[HSE06] tetragonal MoSnO4 (space group I41md): hole mass in the heaviest direction = 4.1 m_e, hole density of states mass = 2.1 m_e, effective density of valence states at 300 K = 7.7e+19 per cm³